Calculated properties

| crystal | functional | minimum atom–atom distance between film and substrate [Å] | interface dipole Δ [eV] |
|---|---|---|---|
| tetragonal Mo3B2(110) on an α-BaCu2Se2(001) substrate | r²SCAN+rVV10 | 2.50 | 0.23 |